Formula	Space group	Case	experimental value	Functional	Remark	Result
Ba4IrAuI2	P2/m	-	-	r2SCAN+rVV10	-	volume-specific absorption cross-section σ_abs/V of a small sphere in H₂O (400–700 nm) 12 μm²/μm³; volume-specific absorption cross-section σ_abs/V of a small sphere in H₂O (700–1350 nm) 12 μm²/μm³
MgZr2C	R-3m	-	-	DFT (r2SCAN)	-	electronic density of states at the Fermi level N(EF) 0.36 per eV per atom
SrZrO3	R-3c	-	SrZrO3 (Pnma): density = 5.48 g/cm³	DFT (r2SCAN)	-	hull distance 7 meV per atom; crystal binding energy relative to isolated atoms 6.79 eV per atom; crystallographic density Dx 5.40 g/cm^3
Cu2GaBSe4	Ama2	-	-	DFT (r2SCAN)	-	formation enthalpy -0.3 eV per atom
Pd8SiBi2	C2/m	-	-	DFT (r2SCAN)	-	ħω_p 4.27 eV; vF,rms 5.73 ×10⁵ m/s; ρ0 × λ 16.1 ×10⁻¹⁶ Ω m²; minimum unscreened plasma frequency 3.28 eV; Drude plasma energy (maximum over directions) 5.20 eV; product of bulk resistivity and mean free path (ρ0λ) along the optimal axis 11.3 ×10⁻¹⁶ Ω m²
YScSbTe	R3m	-	-	r2SCAN+rVV10	-	magnetization M 0.1 μB per atom
Sr3Ni2PuO9	P-3m1	-	-	r2SCAN+U	-	saturation magnetization 0.24 T; degree of spin polarisation at the Fermi energy 100 %
Bi3AsSe3	P2_1/m	holes	-	HSE06+SOC	-	maximum PF/τ at 300 K 8.4 ×10¹⁰ W/(m K² s); maximum PF/τ at 600 K 27 ×10¹⁰ W/(m K² s); maximum PF/τ at 900 K 48 ×10¹⁰ W/(m K² s)
ZrCo3Si2	P6/mmm	neutral Co vacancy, 36-atom cell, from the pure elements	-	DFT (r2SCAN)	-	defect formation enthalpy ΔHf 2.0 eV
AuIr2Te4	Fd-3m	-	-	r2SCAN+rVV10	-	shear modulus G 27.3 GPa; elastic modulus (E) 75.1 GPa; Poisson ratio 0.37; crystallographic density Dx 10.3 g/cm^3; bulk modulus (K) 99.1 GPa; universal elastic anisotropy index 0.01
Ca3VO4	P2/c	-	-	PBEsol+DMFT	-	largest screened d-shell local moment in the paramagnetic phase 2.930 μB; maximum equal-time d-shell moment 3.001 μB
sulvanite-type Cu3TaTe4 (100) surface	-	-	-	r2SCAN+rVV10	may be polar	specific surface energy 0.7 J/m^2